Formula; Space group; Case; Functional; Coefficient of the T-linear term in the electronic heat capacity [mJ/(mol K²)]
monoclinic Ni2AgS4; #10; -; PBEsol+DMFT; 4.011
(010) orthorhombic ZrCoGe surface; #62; 7.8 Å thick film; PBEsol+DMFT; 7.680